Calculated properties

We ran LDA on NbTaHfC3 (P-3m1) and found that its volume of the unit cell is 133.5 Å³, its number of atoms in the cell is 12 and its volume per atom is 11.13 Å³.
We ran r2SCAN on GaAg2SrGe (I4mm) and found that its conventional cell volume is 215.9 Å³ and its number of formula units Z is 2.
When W3Ge (Pm-3n) is calculated with PET-MAD-S 1.6 (machine-learned potential), the cell volume (Z = 2) is 122.0 Å³.
When ordered GaTe0.75S0.25 (P6_3mc) is calculated with r²SCAN+rVV10, the volume of the unit cell is 449.9 Å³, the number of atoms in the cell is 16 and the volume per atom is 28.12 Å³.